- triclinic Cu₂CaKCl₆ (P1̄): r2SCAN+U+rVV10 g(EF) 0.78 per eV per atom